At the r²SCAN level, LaPaPt2Ge2 (P-3m1) shows an electric field gradient V$_{zz}$ at La of -0.69 ×10²¹ V/m², an asymmetry parameter η of the La EFG tensor of 0.00, a magnitude of the La quadrupole coupling constant of 3.43 MHz, a highest-frequency La NQR line of 0.736 MHz and an asymmetry parameter η of the Ge EFG tensor of 0.00.